monoclinic SrSnP$_2$O$_8$ (space group C2/c) | DFT-r2SCAN | elastic constant (C44): 57.9 GPa | elastic constant (C55): 38.9 GPa | elastic constant (C66): 49.3 GPa | elastic constant (C15): 15.1 GPa | elastic constant (C25): 7.2 GPa | elastic constant (C35): 6.4 GPa
tetragonal RuNi$_3$La$_2$Sb$_4$ (space group P-4m2) | DFT-r2SCAN | elastic constant (C11): 152 GPa | elastic constant (C12): 82.4 GPa | elastic constant (C13): 85.1 GPa | elastic constant (C33): 162 GPa | elastic constant (C44): 49.2 GPa | elastic constant (C66): 50.1 GPa
monoclinic Zr$_4$C$_3$ (space group C2/m) | DFT-r2SCAN | elastic constant (C11): 337 GPa | elastic constant (C12): 82.7 GPa | elastic constant (C13): 112 GPa | elastic constant (C22): 363 GPa | elastic constant (C23): 114 GPa | elastic constant (C33): 312 GPa
orthorhombic Bi$_2$Ag$_2$La (space group Cmcm) | r²SCAN+rVV10 | elastic constant (C44): 31.9 GPa | elastic constant (C55): 36.0 GPa | elastic constant (C66): 31.4 GPa
Cu3CoF8 (space group P1) | r²SCAN+U | elastic constant (C11): 111 GPa | elastic constant (C12): 41.6 GPa | elastic constant (C13): 53.9 GPa | elastic constant (C22): 91.2 GPa | elastic constant (C23): 32.9 GPa | elastic constant (C33): 146 GPa
orthorhombic Zn$_5$PdY$_6$ (space group Immm) | DFT-r2SCAN | elastic constant (C11): 126 GPa | elastic constant (C12): 50.1 GPa | elastic constant (C13): 33.2 GPa | elastic constant (C22): 108 GPa | elastic constant (C23): 50.8 GPa | elastic constant (C33): 126 GPa
orthorhombic AlMo$_2$W (space group Ama2) | DFT-r2SCAN | elastic constant (C11): 475 GPa | elastic constant (C12): 133 GPa | elastic constant (C13): 133 GPa | elastic constant (C22): 416 GPa | elastic constant (C23): 187 GPa | elastic constant (C33): 417 GPa
triclinic C$_{11}$H$_{12}$Cl$_2$ (space group P-1) | r²SCAN+rVV10 | elastic constant (C44): 6.5 GPa | elastic constant (C55): 4.7 GPa | elastic constant (C66): 7.0 GPa | elastic constant (C14): -1.0 GPa | elastic constant (C15): 0.9 GPa | elastic constant (C16): -1.8 GPa
monoclinic InBa$_2$SbO (space group P2$_1$/m) | r²SCAN+rVV10 | elastic constant (C44): 31.8 GPa | elastic constant (C55): 10.3 GPa | elastic constant (C66): 22.6 GPa | elastic constant (C15): 3.2 GPa | elastic constant (C25): -1.1 GPa | elastic constant (C35): 4.0 GPa
rhombohedral Cu$_4$CaGe$_2$ (space group R-3m) | DFT-r2SCAN | elastic constant (C11): 182 GPa | elastic constant (C12): 80.4 GPa | elastic constant (C13): 46.3 GPa | elastic constant (C33): 120 GPa | elastic constant (C44): 37.6 GPa | elastic constant (C14): 25.5 GPa
monoclinic lanthanum orthoantimonate (space group P2$_1$/c) | DFT-r2SCAN | elastic constant (C46): -6.3 GPa
cubic InPt$_4$Y (space group F-43m) | DFT-r2SCAN | elastic constant (C11): 231 GPa | elastic constant (C12): 152 GPa | elastic constant (C44): 75.9 GPa
teepleite (Na$_2$BO$_4$H$_4$Cl) | DFT-r2SCAN | elastic constant (C11): 64.3 GPa | elastic constant (C12): 20.7 GPa | elastic constant (C13): 24.9 GPa | elastic constant (C33): 64.1 GPa | elastic constant (C44): 26.7 GPa | elastic constant (C66): 20.2 GPa
tetragonal AgBF$_5$ (space group P4/n) | DFT-r2SCAN | elastic constant (C11): 41.4 GPa | elastic constant (C12): 33.4 GPa | elastic constant (C13): 2.7 GPa | elastic constant (C33): 196 GPa | elastic constant (C44): 7.2 GPa | elastic constant (C66): 4.8 GPa
monoclinic diarsenic trioxide (space group P2$_1$) | r²SCAN+rVV10 | elastic constant (C44): 8.8 GPa | elastic constant (C55): 12.1 GPa | elastic constant (C66): 25.9 GPa | elastic constant (C15): -5.1 GPa | elastic constant (C25): 2.2 GPa | elastic constant (C35): -3.2 GPa
orthorhombic Hf$_2$ScSb (space group Cmcm) | DFT-r2SCAN | elastic constant (C44): 43.1 GPa | elastic constant (C55): 89.6 GPa | elastic constant (C66): 45.3 GPa